Calculated properties

Ti₃Sn (space group No. 221)
functional: PBEsol+DMFT
electronic specific heat coefficient: 18.304 mJ/(mol K²)

FeIr₃ (space group No. 65)
functional: r²SCAN
hull distance: 7 meV per atom
cohesive energy: 6.62 eV atom⁻¹
electronic DOS g(E_F): 0.80 per eV per atom
unrenormalised electronic heat capacity coefficient: 7.52 mJ/(mol K²)
calculated density: 19 g/cm3
ΔH_f (incl. SOC): -0.111 eV atom⁻¹
experiment: FeIr3 (chengdeite, Pm-3m): density 19.3 g/cm³ (X-ray density)

TmCo₄B (space group No. 191)
functional: r²SCAN
hull distance: 46 meV per atom
electronic DOS g(E_F): 0.58 per eV per atom
unrenormalised electronic heat capacity coefficient: 8.16 mJ/(mol K²)
calculated density: 9.56 g/cm3
net magnetic moment excluding 4f moments: 4.51 μB per formula unit

Gd₂Co₃Zn₁₄ (space group No. 166)
functional: r²SCAN
hull distance: 15 meV per atom
cohesive energy: 2.49 eV atom⁻¹
electronic DOS g(E_F): 0.39 per eV per atom
unrenormalised electronic heat capacity coefficient: 17.7 mJ/(mol K²)
calculated density: 8.21 g/cm3

Ba₃NiSn₂O₉ (space group No. 164)
functional: r²SCAN+U
vibrational entropy at 50 K: 24 J/(mol K)
vibrational entropy at 100 K: 98 J/(mol K)
vibrational entropy at 200 K: 250 J/(mol K)
vibrational entropy at 298 K: 369 J/(mol K)
vibrational entropy at 600 K: 609 J/(mol K)
vibrational entropy at 1000 K: 795 J/(mol K)

MoOs₃ (space group No. 59)
functional: PBEsol+DMFT
electronic specific heat coefficient: 7.512 mJ/(mol K²)

TiCoIrAl (space group No. 47)
functional: PBEsol+DMFT
electronic specific heat coefficient: 13.760 mJ/(mol K²)

In₀.₇Ge₀.₂₄Zr₀.₀₆Ox glass
functional: r²SCAN+rVV10
remark: a learned potential made the glass
vibrational entropy S_vib at 300 K: 2.56 k_B per atom
ZPE: 65.7 meV per atom

ZrTi (space group Pmma)
functional: r²SCAN
hull distance: 51 meV per atom
cohesive energy: 5.14 eV atom⁻¹
electronic DOS g(E_F): 0.90 per eV per atom
unrenormalised electronic heat capacity coefficient: 4.26 mJ/(mol K²)
calculated density: 5.67 g/cm3

Zr₄ZnGeC₂ (space group No. 187)
functional: r²SCAN
hull distance: 123 meV per atom
cohesive energy: 6.16 eV atom⁻¹
electronic DOS g(E_F): 0.50 per eV per atom
unrenormalised electronic heat capacity coefficient: 9.44 mJ/(mol K²)
calculated density: 6.50 g/cm3

D022 NbAl₃
functional: PBEsol+DMFT
electronic specific heat coefficient: 1.648 mJ/(mol K²)

Ag5Zn2Sn (space group I4/mmm)
functional: r²SCAN
hull distance: 95 meV per atom
cohesive energy: 2.50 eV atom⁻¹
electronic DOS g(E_F): 0.26 per eV per atom
unrenormalised electronic heat capacity coefficient: 4.80 mJ/(mol K²)
calculated density: 9.41 g/cm3
ΔH_f (incl. SOC): 0.068 eV atom⁻¹

LaNiPt (space group No. 187)
functional: r²SCAN
hull distance: 68 meV per atom
cohesive energy: 5.55 eV atom⁻¹
electronic DOS g(E_F): 0.47 per eV per atom
unrenormalised electronic heat capacity coefficient: 3.30 mJ/(mol K²)
calculated density: 10.28 g/cm3
ΔH_f (incl. SOC): -0.776 eV atom⁻¹

PdS₂ (space group No. 58)
functional: PBEsol+DMFT
electronic specific heat coefficient: 4.308 mJ/(mol K²)

Ba2Bi2O2Se3 (space group C2/m)
functional: r²SCAN+rVV10
vibrational entropy at 50 K: 60.3 J/(mol K)
vibrational entropy at 100 K: 149.4 J/(mol K)
vibrational entropy at 200 K: 272.7 J/(mol K)
vibrational entropy at 298 K: 353.7 J/(mol K)
vibrational entropy at 600 K: 504.9 J/(mol K)
vibrational entropy at 1000 K: 618.3 J/(mol K)

Si₀.₃₃₇B₀.₆₆₃:H glass (17 at.% H, 1.849 g/cm3)
functional: r²SCAN+rVV10
remark: a learned potential made the glass
vibrational entropy S_vib at 300 K: 1.29 k_B per atom
ZPE: 124 meV per atom

BaRh2P4 (space group I4/mmm)
functional: r²SCAN
hull distance: 52 meV per atom
cohesive energy: 4.66 eV atom⁻¹
electronic DOS g(E_F): 0.45 per eV per atom
unrenormalised electronic heat capacity coefficient: 7.42 mJ/(mol K²)
calculated density: 5.85 g/cm3

Sc₆RhZn₂ (space group No. 71)
functional: r²SCAN
hull distance: 55 meV per atom
cohesive energy: 4.00 eV atom⁻¹
electronic DOS g(E_F): 0.73 per eV per atom
unrenormalised electronic heat capacity coefficient: 15.48 mJ/(mol K²)
calculated density: 4.57 g/cm3

CeB₂C₂ (space group No. 127)
functional: r²SCAN
hull distance: 0.0 meV per atom
cohesive energy: 6.84 eV atom⁻¹
electronic DOS g(E_F): 0.36 per eV per atom
unrenormalised electronic heat capacity coefficient: 4.30 mJ/(mol K²)
calculated density: 5.56 g/cm3

VMoP₂ (space group No. 25), 3 + 3 superlattice
functional: PBEsol+DMFT
electronic specific heat coefficient: 6.492 mJ/(mol K²)

CoCu₅Al₄ (space group No. 12), (010) facet, 4.0 Å film
functional: PBEsol+DMFT
electronic specific heat coefficient: 40.58 mJ/(mol K²)

KTl (space group No. 194)
functional: r²SCAN
hull distance: 35 meV per atom
cohesive energy: 1.62 eV atom⁻¹
electronic DOS g(E_F): 0.15 per eV per atom
unrenormalised electronic heat capacity coefficient: 0.72 mJ/(mol K²)
calculated density: 5.17 g/cm3
ΔH_f (incl. SOC): -0.202 eV atom⁻¹
experiment: KTl (Cmce): formation enthalpy -13.5 kcal/mol (298 K)

VAl (space group No. 11)
functional: r²SCAN
lowest optical-branch frequency at the BZ center (negative for an imaginary mode): 180.8 1/cm
average linear thermal expansion coefficient at 300 K: 7.927 ppm/°C
Grüneisen parameter at 300 K: 1.395
molar heat capacity at constant pressure and 300 K: 44.48 J/(mol K)
third-law entropy at 298.15 K: 43.86 J/(mol K)

Ba₂NiGa₇ (space group No. 115)
functional: r²SCAN
hull distance: 84 meV per atom
cohesive energy: 3.29 eV atom⁻¹
electronic DOS g(E_F): 0.50 per eV per atom
unrenormalised electronic heat capacity coefficient: 11.7 mJ/(mol K²)
calculated density: 6.34 g/cm3